As4SeO [Pc]; r2SCAN+D3(BJ); volume of the conventional unit cell 243.8 Å³; number of atoms in the cell 12
C13H16N2O5 [P-1]; r2SCAN+rVV10; volume of the conventional unit cell 626.4 Å³; number of formula units Z 2